Calculated properties

We ran r2SCAN+D3(BJ) on MgMoN₂ in P6₃/mmc ((10-10) biaxial strain, ε = +1.5%) and found that its calculated electronic band gap is 0.9 eV.

We ran r2SCAN on Ti₃Sb₂(PO₄)₆ in R3 and found that its energy above the convex hull is 70 meV/atom, its atomization energy per atom is 5.53 eV atom⁻¹, its density ρ is 3.41 g/cm³ and its formation enthalpy with spin-orbit coupling is -2.448 eV atom⁻¹.

We ran PBEsol on Ru3AgCu4 in Cm and found that its calculated electronic band gap is 0.0 eV.

When Ru₂GeGa in P4/mmm is calculated with HSE06, the N(E) within ~0.2 eV of E_F is 0.178 states/eV per atom and the Fermi-surface average of v_F is 10.04 10⁵ m/s.

When AgZn₂MnS₄ in I-42m is calculated with r2SCAN+SOC, the magnetocrystalline anisotropy constant is -0.25 MJ/m³, the MAE is -0.26 meV per magnetic atom and the total spin magnetisation (μ₀M_spin) is 0.28 T.

When K₂SnI₆ in I4/m is calculated with r2SCAN+rVV10, the cell volume per atom is 40 Å^3/atom.

We ran r2SCAN on RhPt5Zn6 in P2/m and found that its unscreened Drude plasma energy is 6.78 eV, its minimum unscreened ħω_p over polarizations is 5.95 eV, its lowest plasmon frequency is 16.81 eV, its plasmonic figure of merit −ε′/ε″ at 633 nm is 0.38, its total solar absorptance of an opaque surface is 35 % and its daylight transmittance of a 10 nm film is 30 %.

We ran r2SCAN on SbP₂O₇ in P2₁/c and found that its Pugh ratio (K/G) is 1.36, its longitudinal sound velocity v_L is 5.12 km s⁻¹, its shear wave velocity is 3.12 km s⁻¹, its average acoustic velocity is 3.44 km s⁻¹, its θ_Debye is 432 K and its minimum phonon thermal conductivity is 1.1 W/mK.

When CoB in I4₁/amd is calculated with r2SCAN, the unscreened plasma frequency is 3.18 eV, the root-mean-square Fermi velocity is 2.80 ×10⁵ m/s, the ρ_0 × λ is 14.5 ×10⁻¹⁶ Ω m², the lowest free-carrier plasma energy is 2.18 eV, the plasma frequency along the direction where it is highest is 3.58 eV and the electrical resistivity times electron mean free path (ρ·λ) for transport along the best axis is 11.5 ×10⁻¹⁶ Ω m².

We ran r2SCAN+U on K₂BaUF₈ in I-4m2 and found that its number of 3p electrons per potassium atom in filled states is 6.0, its barycentre of the filled part of the K 3p band referenced to the valence band edge E_v is -12.23 eV, its number of 5p electrons per barium atom in filled states is 5.9, its barycentre of the filled part of the Ba 5p band referenced to the valence band edge E_v is -11.44 eV, its number of 6d electrons per uranium atom in filled states is 1.1 and its barycentre of the filled part of the U 6d band referenced to the valence band edge E_v is -5.24 eV.

We ran r2SCAN+rVV10 on TiTeSe in P2/m and found that its enthalpy of formation is -1.1 eV atom⁻¹.

We ran r2SCAN on Hf₄BN₂ in Cmcm and found that its interband contribution to ε_2 at 0.5 eV is 44, its interband contribution to ε_2 at 0.75 eV is 29, its interband contribution to ε_2 at 1 eV is 31, its interband contribution to ε_2 at 1.25 eV is 28, its interband contribution to ε_2 at 1.5 eV is 24 and its interband contribution to ε_2 at 2 eV is 16.

When Pd₃CuGa in Cmcm is calculated with r2SCAN, the electronic DOS at the Fermi energy is 0.27 per eV per atom.

When a random alloy of Al0.5Y0.5B2 in P6/mmm is calculated with r2SCAN (remark: The cell didn't keep the structure that is given, since its atoms moved up to 0.9 Å from their sites, so its values are those of a distorted form), the avg. interatomic distance for bonded Al–B pairs is 2.68 Å and the avg. interatomic distance for bonded Y–B pairs is 2.66 Å.

When SrMgSSe in R3m is calculated with PBEsol (remark: without LO-TO splitting), the highest-frequency Γ mode without LO–TO splitting is 265 1/cm.

When BiAlO₃(001) surface in Pcca (9.8 Å thin film) is calculated with r2SCAN+D4, the surface ionization energy is 5.5 eV.